monoclinic TiBa2O4
functional: r²SCAN
Fröhlich polaron binding energy Ep (hole): 284 meV
Fröhlich polaron binding energy Ep (electron): 169 meV

WY6O12 (space group No. 148)
functional: r²SCAN
Fröhlich polaron binding energy Ep (hole): 364 meV
Fröhlich polaron binding energy Ep (electron): 576 meV